| Crystal | Symmetry | Method | Result |
|---|---|---|---|
| CuFePdPt | F-43m | MACE-MPA-0 (machine-learned potential) | lowest optical phonon at the zone centre (negative if imaginary) 125.6 cm⁻¹ |
| ternary skutterudite Ge3Ir2S3 | - | r2SCAN | mean Bader charge (Ge) 0.82 e; mean Bader charge (Ir) -0.22 e; mean Bader charge (S) -0.67 e |